In₂Hf₂N (P3̄m1)
functional: r²SCAN
atomic volume: 18 Å³/atom

FeMnSiN₃ (Cc)
functional: r²SCAN
maximum altermagnetic splitting ΔE_max: 0.24 eV
average altermagnetic spin splitting: 0.052 eV
energy of the lowest non-altermagnetic order relative to the lowest altermagnetic order: 3.1 meV per magnetic atom